DFT results

## B4C (Cm, no. 8)
HSE06 results
cell volume V: 214.5 Å³
number of formula units Z: 6
volume per atom: 7.150 Å³

## SbGaSe2Te (Pm)
HSE06+D3 results
cell volume V: 282.3 Å³
number of atoms in the cell: 10

## Na2GeS3 (P21/c)
r2SCAN+rVV10 results
cell volume V: 546.7 Å³
number of formula units Z: 4

## Al4Ga4AsPSb6 (Cm, no. 8)
PET-OMAD-S (machine-learned potential) results
cell volume V: 863.9 Å³
number of formula units Z: 2
volume per atom: 27.00 Å³